Calculated properties

At the CHGNet 0.3.0 (machine-learned potential) level, CoPtNi (P3m1) shows a volume of the unit cell (Z = 1) of 38.29 Å³.